DFT results

potassium gold oxide (K8AuO3) [#166]
functional: r²SCAN+rVV10
unit-cell volume (hexagonal axes, Z = 3): 1375 Å³